| formula | symmetry | method | volume of the conventional unit cell (12 atoms) [Å³] |
|---|---|---|---|
| cadmium mercury sulfide CdHg₂S₃ | I4̄m2 | GGA-PBEsol | 303.4 |